Simulation summary

According to BLYP, Li2MgZnAs2 (space group P-4m2, #115) has a unit cell volume of 118.5 Å³ and a number of formula units Z of 1.